First-principles data

Q: What does r2SCAN+rVV10 give for Cmcm YGe(001) on I-42d MgGeP2(110)?
A: The minimum interfacial distance is 2.53 Å and the interface dipole is -1.47 eV.

Q: What does r2SCAN+rVV10 give for tetragonal Ga2Te5(100) with a fluorite-type PtIn2(111) overlayer?
A: The minimum interfacial distance is 2.71 Å and the interface dipole is -1.37 eV.